Pd9GaSb2 (P4/mmm) / DFT-r2SCAN / permittivity at 633 nm (ε1) -4.6 / permittivity at 633 nm (ε2) 35
C$_{22}$H$_{12}$S$_{4}$ (C2/c) / r²SCAN+rVV10 shifted to the HSE06 gap / refractive index at long wavelengths 2.24 / electronic permittivity 5.02 / refractive index at 589 nm 3.13 / birefringence at long wavelengths 1.033 / birefringence at 589 nm 2.736 / onset of direct absorption at 1 per μm 2.18 eV